Computed values

S4V3 (P63/m, #176), evaluated at temperature T = 300 K by r2SCAN → 50% quantile of the κL-weighted phonon frequency distribution for a 100 nm grain size 82 cm-1, 90% quantile of the κL-weighted phonon frequency distribution for a 100 nm grain size 136 cm-1
CdClS2Sb (Pnma, #62), evaluated at temperature T = 300 K by r2SCAN → 50% quantile of the κL-weighted phonon frequency distribution for a 100 nm grain size 39 cm-1, 90% quantile of the κL-weighted phonon frequency distribution for a 100 nm grain size 154 cm-1
Ca2(AsO4)Cl (Pbcm), at 600 K by r2SCAN → 50% quantile of the κL-weighted phonon frequency distribution for a 100 nm grain size 78 cm-1, 90% quantile of the κL-weighted phonon frequency distribution for a 100 nm grain size 299 cm-1
NaSi (C2/c, #15), evaluated at temperature T = 300 K by r2SCAN → 50% quantile of the κL-weighted phonon frequency distribution for a 100 nm grain size 42 cm-1, 90% quantile of the κL-weighted phonon frequency distribution for a 100 nm grain size 137 cm-1
Ba2(CO3)F2 (Pbcn), at 300 K by r2SCAN → 50% quantile of the κL-weighted phonon frequency distribution for a 100 nm grain size 47 cm-1, 90% quantile of the κL-weighted phonon frequency distribution for a 100 nm grain size 113 cm-1
double perovskite Ca2GaNbO6, evaluated at temperature T = 300 K by r2SCAN → 50% quantile of the κL-weighted phonon frequency distribution for a 100 nm grain size 99 cm-1, 90% quantile of the κL-weighted phonon frequency distribution for a 100 nm grain size 282 cm-1
Ga5P3Te2S (Pmm2), at 600 K by r2SCAN → 50% quantile of the κL-weighted phonon frequency distribution for a 100 nm grain size 59 cm-1, 90% quantile of the κL-weighted phonon frequency distribution for a 100 nm grain size 124 cm-1
BrOYb (P4/nmm, #129), evaluated at temperature T = 300 K by r²SCAN+rVV10 → 50% quantile of the κL-weighted phonon frequency distribution for a 100 nm grain size 87 cm-1, 90% quantile of the κL-weighted phonon frequency distribution for a 100 nm grain size 443 cm-1
Ag2AlFeO4 (P-3m1, #164), evaluated at temperature T = 600 K by r²SCAN+U → 50% quantile of the κL-weighted phonon frequency distribution for a 100 nm grain size 127 cm-1, 90% quantile of the κL-weighted phonon frequency distribution for a 100 nm grain size 346 cm-1
FeAs2 (Pnnm), at 300 K by r2SCAN → 50% quantile of the κL-weighted phonon frequency distribution for a 100 nm grain size 162 cm-1, 90% quantile of the κL-weighted phonon frequency distribution for a 100 nm grain size 242 cm-1
MgNiMn3O8 (R-3m), at 300 K by r²SCAN+U → 50% quantile of the κL-weighted phonon frequency distribution for a 100 nm grain size 120 cm-1, 90% quantile of the κL-weighted phonon frequency distribution for a 100 nm grain size 343 cm-1
Ag2S6Sc2Ti (P-31m, #162), evaluated at temperature T = 300 K by r2SCAN → 50% quantile of the κL-weighted phonon frequency distribution for a 100 nm grain size 147 cm-1, 90% quantile of the κL-weighted phonon frequency distribution for a 100 nm grain size 302 cm-1